DFT results

When La3Ti2TaO11 (space group Pmc21) is calculated with r2SCAN, the DOS effective mass m_d* of the conduction band is 2.4 m0, the 300 K effective density of conduction-band states N_C is 9.1e+19 per cm³, the splitting between the lowest and second-lowest conduction bands is 0.03 eV, the hole effective mass is 4.5 m0, the valence-band density-of-states effective mass is 9.8 m0 and the hole effective density of states (Nv) at room temperature is 7.7e+20 per cm³.
When monoclinic Li3BiBr6 (space group C2, monoclinic) is calculated with r²SCAN+rVV10, the DOS effective mass m_d* of the conduction band is 1.7 m0, the 300 K effective density of conduction-band states N_C is 5.4e+19 per cm³, the splitting between the lowest and second-lowest conduction bands is 0.27 eV, the hole effective mass is 1.5 m0, the valence-band density-of-states effective mass is 3.4 m0 and the hole effective density of states (Nv) at room temperature is 1.6e+20 per cm³.
We ran r²SCAN+U on tetragonal SrAcCrO4 (space group I4mm, tetragonal) and found that its DOS effective mass m_d* of the conduction band is 0.60 m0, its 300 K effective density of conduction-band states N_C is 1.2e+19 per cm³, its E(next same-spin CB) − E(lowest CB) is 0.22 eV, its hole effective mass is 4.2 m0, its valence-band density-of-states effective mass is 7.0 m0 and its hole effective density of states (Nv) at room temperature is 4.6e+20 per cm³.